PBEsol predicts that FePt5 (Cmmm) has a current-weighted electron mean free path at 300 K of 9.7 nm and a current spin polarization (majority spin positive) of 34 %. PBEsol predicts that Co4Pt (I4/m) has a current-weighted electron mean free path at 300 K of 40 nm and a current spin polarization (majority spin positive) of 86 %. PBEsol predicts that AlB2-type MnB2 has a current-weighted electron mean free path at 300 K of 9.4 nm and an absolute spin polarisation of the current of 0.0 %. PBEsol predicts that MnRh4Zn3 (Pmmm) has a current-weighted electron mean free path at 300 K of 11 nm and a current spin polarization (majority spin positive) of -37 %.